First-principles data

Hf4MnPd3 in P4/mmm, No. 123
functional: r2SCAN meta-GGA
cell volume V: 139.3 Å³
number of atoms in the cell: 8

calcite-type VBO3
functional: PET-OMat-S (machine-learned potential)
cell volume V (hexagonal axes): 282.0 Å³
number of atoms in the cell: 30
volume per atom: 9.401 Å³

CuSiAsTe in R3m, No. 160
functional: HSE06 hybrid DFT
cell volume V (hexagonal axes): 281.6 Å³
number of formula units Z: 3
volume per atom: 23.47 Å³

Sc3SnN in Pm-3m, No. 221
functional: r2SCAN meta-GGA
cell volume V (5 atoms): 87.80 Å³